Compound & Symmetry & Case & Theory & Remark & Result \\
\hline
Cu2SiO3 & Cmc21 & - & r2SCAN & - & B_0 67 GPa \\
RuNb3O10 & I4/mmm & - & r2SCAN & - & total magnetic moment per atom 0.00 Bohr magnetons per atom \\
Mn2NbS6 & C2/m & - & r2SCAN+rVV10 & - & energy barrier for interlayer sliding 1.46 meV Å⁻² \\
C12H20CuN12Na2O18 & P-1 & - & r2SCAN+rVV10 & - & elastic tensor component C44 29.3 GPa; elastic tensor component C55 16.9 GPa; elastic tensor component C66 8.7 GPa; elastic tensor component C14 -0.1 GPa; elastic tensor component C15 0.4 GPa; elastic tensor component C16 1.7 GPa \\
MoCdInF6 & P312 & - & WC & - & largest on-site spin moment 2.441 μ_B \\
LuSi (lutetium monosilicide) & Cmcm & - & r2SCAN & - & imaginary part of the interband dielectric function at 0.5 eV 7.0; imaginary part of the interband dielectric function at 0.75 eV 16; imaginary part of the interband dielectric function at 1 eV 23; imaginary part of the interband dielectric function at 1.25 eV 16; imaginary part of the interband dielectric function at 1.5 eV 12; imaginary part of the interband dielectric function at 2 eV 12 \\
(NH4)2NaInF6 & Fm-3m & holes & r2SCAN+SOC & The holes are so heavy that they may hop rather than move in bands, which the calculation assumes & maximum power factor divided by relaxation time at 300 K 22 ×10¹⁰ W/(m K² s); maximum power factor divided by relaxation time at 600 K 25 ×10¹⁰ W/(m K² s); maximum power factor divided by relaxation time at 900 K 25 ×10¹⁰ W/(m K² s) \\
BaSr2FeO5 & Immm & - & HSE06 & - & largest absolute integrated magnetization in any Fe atomic sphere 3.57 μ_B \\